DFT results

Task: estimate the r2SCAN result for Ga₂BaSi₂ [Pnma, no. 62].
Answer: unscreened plasma energy of free electrons 1.67 eV, least unscreened plasma energy over polarisations 1.06 eV, lowest plasmon 12.48 eV, sunlight absorbed by an opaque piece 51 %, daylight through a 10 nm film 14 % and width of hyperbolic range 0.00 eV

Q: What does r2SCAN give for GaLaSi [P3m1, no. 156]?
A: The unscreened plasma energy of free electrons is 3.01 eV, the least unscreened plasma energy over polarisations is 2.69 eV, the lowest plasmon is 13.92 eV, the sunlight absorbed by an opaque piece is 47 %, the daylight through a 10 nm film is 30 % and the width of hyperbolic range is 0.00 eV.

Q: What does r2SCAN give for MgHf3Ru4 [P4/mmm]?
A: The unscreened plasma energy of free electrons is 5.30 eV, the least unscreened plasma energy over polarisations is 5.16 eV, the lowest plasmon is 12.87 eV, the sunlight absorbed by an opaque piece is 47 %, the daylight through a 10 nm film is 25 % and the width of hyperbolic range is 0.00 eV.

Task: estimate the r2SCAN result for ZnGa4Al15 [P4/mmm].
Answer: unscreened plasma energy of free electrons 11.02 eV, least unscreened plasma energy over polarisations 10.68 eV, lowest plasmon 15.30 eV, plasmonic quality −ε1/ε2 at 633 nm 1.9, sunlight absorbed by an opaque piece 9 % and daylight through a 10 nm film 7 %

Q: What does r2SCAN give for InPt₈Y₃ [R3m, no. 160]?
A: The unscreened plasma energy of free electrons is 3.13 eV, the least unscreened plasma energy over polarisations is 3.02 eV, the lowest plasmon is 12.54 eV, the sunlight absorbed by an opaque piece is 42 %, the daylight through a 10 nm film is 15 % and the width of hyperbolic range is 0.00 eV.

Task: estimate the r2SCAN result for Ba2Pd3InGa4 [P-4m2].
Answer: unscreened plasma energy of free electrons 3.93 eV, least unscreened plasma energy over polarisations 2.65 eV, lowest plasmon 11.47 eV, plasmonic quality −ε1/ε2 at 633 nm 0.50, sunlight absorbed by an opaque piece 35 % and daylight through a 10 nm film 31 %

Q: What does r2SCAN give for In₂AgMg₈ [P4/mmm, no. 123]?
A: The unscreened plasma energy of free electrons is 6.44 eV, the least unscreened plasma energy over polarisations is 6.08 eV, the lowest plasmon is 10.82 eV, the plasmonic quality −ε1/ε2 at 633 nm is 1.6, the sunlight absorbed by an opaque piece is 17 % and the daylight through a 10 nm film is 18 %.

Task: estimate the r2SCAN result for MgIn4Sn [C2/c].
Answer: unscreened plasma energy of free electrons 6.64 eV, least unscreened plasma energy over polarisations 6.42 eV, lowest plasmon 11.62 eV, plasmonic quality −ε1/ε2 at 633 nm 1.9, sunlight absorbed by an opaque piece 13 % and daylight through a 10 nm film 13 %

Task: estimate the r2SCAN+rVV10 result for BiLa₆P₂S₃ [C2/m, no. 12].
Answer: unscreened plasma energy of free electrons 3.24 eV, least unscreened plasma energy over polarisations 2.72 eV, lowest plasmon 1.42 eV, width of clear window above plasmon 0.15 eV, sunlight absorbed by an opaque piece 61 % and daylight through a 10 nm film 60 %

Q: What does r2SCAN give for AgGa2Al [P3m1]?
A: The unscreened plasma energy of free electrons is 9.55 eV, the least unscreened plasma energy over polarisations is 9.23 eV, the lowest plasmon is 13.06 eV, the plasmonic quality −ε1/ε2 at 633 nm is 1.9, the sunlight absorbed by an opaque piece is 13 % and the daylight through a 10 nm film is 13 %.

Task: estimate the r2SCAN result for Zn₄IrZr₅ [P4/mmm, no. 123].
Answer: unscreened plasma energy of free electrons 2.89 eV, least unscreened plasma energy over polarisations 1.84 eV, lowest plasmon 15.39 eV, sunlight absorbed by an opaque piece 44 %, daylight through a 10 nm film 20 % and width of hyperbolic range 0.00 eV

Q: What does r2SCAN give for In₄ZrMg₂ [I4/mmm, no. 139]?
A: The unscreened plasma energy of free electrons is 4.98 eV, the lowest plasmon is 12.25 eV, the plasmonic quality −ε1/ε2 at 633 nm is 0.11, the sunlight absorbed by an opaque piece is 39 %, the daylight through a 10 nm film is 16 % and the width of hyperbolic range is 0.00 eV.

Q: What does r2SCAN give for Sn₄ZnNi₃La₂ [P4̄m2, no. 115]?
A: The unscreened plasma energy of free electrons is 4.33 eV, the least unscreened plasma energy over polarisations is 3.39 eV, the lowest plasmon is 13.73 eV, the sunlight absorbed by an opaque piece is 47 %, the daylight through a 10 nm film is 30 % and the width of hyperbolic range is 0.00 eV.

Task: estimate the r2SCAN result for Rh₂CaB₂ [Fddd, no. 70].
Answer: unscreened plasma energy of free electrons 2.40 eV, least unscreened plasma energy over polarisations 1.93 eV, lowest plasmon 13.11 eV, sunlight absorbed by an opaque piece 50 %, daylight through a 10 nm film 23 % and width of hyperbolic range 0.00 eV

Task: estimate the r2SCAN result for Sc2TiZn6 [P6/mmm].
Answer: unscreened plasma energy of free electrons 4.54 eV, least unscreened plasma energy over polarisations 3.66 eV, lowest plasmon 14.34 eV, plasmonic quality −ε1/ε2 at 633 nm 0.29, sunlight absorbed by an opaque piece 43 % and daylight through a 10 nm film 32 %

Q: What does r2SCAN give for HfPd₂Ge [Cmcm, no. 63]?
A: The unscreened plasma energy of free electrons is 4.18 eV, the least unscreened plasma energy over polarisations is 3.18 eV, the lowest plasmon is 16.18 eV, the sunlight absorbed by an opaque piece is 48 %, the daylight through a 10 nm film is 23 % and the width of hyperbolic range is 0.00 eV.

Task: estimate the r2SCAN result for Ni₄Y₃Ge₄ [Immm, no. 71].
Answer: unscreened plasma energy of free electrons 2.70 eV, least unscreened plasma energy over polarisations 2.40 eV, lowest plasmon 16.19 eV, sunlight absorbed by an opaque piece 51 %, daylight through a 10 nm film 29 % and width of hyperbolic range 0.00 eV

Task: estimate the r2SCAN result for Zn₆Au₆Ag [P6/mmm, no. 191].
Answer: unscreened plasma energy of free electrons 6.71 eV, least unscreened plasma energy over polarisations 6.36 eV, plasmonic quality −ε1/ε2 at 633 nm 1.1, sunlight absorbed by an opaque piece 23 %, daylight through a 10 nm film 24 % and width of hyperbolic range 0.00 eV

Task: estimate the r2SCAN result for LaPd2As2 [P4/nmm].
Answer: unscreened plasma energy of free electrons 3.92 eV, least unscreened plasma energy over polarisations 2.83 eV, lowest plasmon 13.39 eV, sunlight absorbed by an opaque piece 46 %, daylight through a 10 nm film 32 % and width of hyperbolic range 0.00 eV

Q: What does r2SCAN give for CoNiZn2 [P4/mmm]?
A: The unscreened plasma energy of free electrons is 3.76 eV, the lowest plasmon is 14.09 eV, the plasmonic quality −ε1/ε2 at 633 nm is 0.54, the sunlight absorbed by an opaque piece is 36 %, the daylight through a 10 nm film is 29 % and the mean interband ε2 from 800 to 2500 nm is 50.

Q: What does r2SCAN give for BiSnZr₆ [Amm2, no. 38]?
A: The unscreened plasma energy of free electrons is 2.91 eV, the least unscreened plasma energy over polarisations is 2.38 eV, the lowest plasmon is 16.45 eV, the sunlight absorbed by an opaque piece is 43 %, the daylight through a 10 nm film is 22 % and the width of hyperbolic range is 0.00 eV.

Q: What does r2SCAN give for AlInLa₂ [Imm2, no. 44]?
A: The unscreened plasma energy of free electrons is 3.57 eV, the least unscreened plasma energy over polarisations is 3.34 eV, the lowest plasmon is 11.99 eV, the plasmonic quality −ε1/ε2 at 633 nm is 0.17, the sunlight absorbed by an opaque piece is 40 % and the daylight through a 10 nm film is 20 %.

Task: estimate the r2SCAN result for HfRhPdAl [F-43m].
Answer: unscreened plasma energy of free electrons 4.79 eV, lowest plasmon 15.74 eV, sunlight absorbed by an opaque piece 46 %, daylight through a 10 nm film 44 % and mean interband ε2 from 800 to 2500 nm 28

Task: estimate the r2SCAN result for In₃Mg₅K₂ [I4/mmm, no. 139].
Answer: unscreened plasma energy of free electrons 4.04 eV, least unscreened plasma energy over polarisations 0.96 eV, lowest plasmon 9.79 eV, plasmonic quality −ε1/ε2 at 633 nm 0.36, sunlight absorbed by an opaque piece 33 % and daylight through a 10 nm film 20 %

Task: estimate the r2SCAN result for Sn₂AuPtLa [P2₁/m, no. 11].
Answer: unscreened plasma energy of free electrons 4.87 eV, least unscreened plasma energy over polarisations 4.06 eV, lowest plasmon 12.04 eV, sunlight absorbed by an opaque piece 44 %, daylight through a 10 nm film 28 % and width of hyperbolic range 0.00 eV

Task: estimate the r2SCAN result for Ni₂AgTe₃ [P3̄m1, no. 164].
Answer: unscreened plasma energy of free electrons 2.01 eV, least unscreened plasma energy over polarisations 1.42 eV, lowest plasmon 16.70 eV, plasmonic quality −ε1/ε2 at 633 nm 0.13, sunlight absorbed by an opaque piece 44 % and daylight through a 10 nm film 23 %

Task: estimate the r2SCAN result for Sn₂IrCa₂ [C2/m, no. 12].
Answer: unscreened plasma energy of free electrons 3.36 eV, least unscreened plasma energy over polarisations 2.28 eV, lowest plasmon 13.17 eV, sunlight absorbed by an opaque piece 50 %, daylight through a 10 nm film 34 % and width of hyperbolic range 0.00 eV

Task: estimate the r2SCAN result for Ga₉Rh₂Ca [P6/mmm, no. 191].
Answer: unscreened plasma energy of free electrons 3.48 eV, least unscreened plasma energy over polarisations 3.29 eV, lowest plasmon 14.60 eV, sunlight absorbed by an opaque piece 40 %, daylight through a 10 nm film 11 % and width of hyperbolic range 0.00 eV

Task: estimate the r2SCAN result for Co₂Yb₃H₁₂ [P3̄m1, no. 164].
Answer: unscreened plasma energy of free electrons 0.77 eV, least unscreened plasma energy over polarisations 0.68 eV, lowest plasmon 14.23 eV, sunlight absorbed by an opaque piece 80 %, daylight through a 10 nm film 87 % and width of hyperbolic range 0.00 eV

Task: estimate the r2SCAN result for NiCaGe₂ [Cmcm, no. 63].
Answer: unscreened plasma energy of free electrons 4.90 eV, least unscreened plasma energy over polarisations 3.96 eV, lowest plasmon 15.50 eV, plasmonic quality −ε1/ε2 at 633 nm 0.07, sunlight absorbed by an opaque piece 45 % and daylight through a 10 nm film 41 %

Task: estimate the r2SCAN+rVV10 result for CaAg2Bi2 [Cmcm].
Answer: unscreened plasma energy of free electrons 4.87 eV, least unscreened plasma energy over polarisations 3.55 eV, lowest plasmon 11.23 eV, plasmonic quality −ε1/ε2 at 633 nm 0.62, sunlight absorbed by an opaque piece 35 % and daylight through a 10 nm film 44 %

Q: What does r2SCAN give for Zn₆AgCo [P4/mmm, no. 123]?
A: The unscreened plasma energy of free electrons is 6.65 eV, the least unscreened plasma energy over polarisations is 6.07 eV, the lowest plasmon is 12.56 eV, the plasmonic quality −ε1/ε2 at 633 nm is 0.40, the sunlight absorbed by an opaque piece is 29 % and the daylight through a 10 nm film is 16 %.